Computed values

EAM (force field) gives WAl2 (Cmmm) (remark: doubtful: it relaxed to a cell whose proportions differ from the given one's by over 8%) a volume of the conventional unit cell of 208.7 Å³, a number of atoms in the cell of 12 and a volume per atom of 17.39 Å³. PBEsol predicts that La3Pd (Pnma) has a volume of the conventional unit cell of 482.5 Å³ and a number of formula units Z of 4.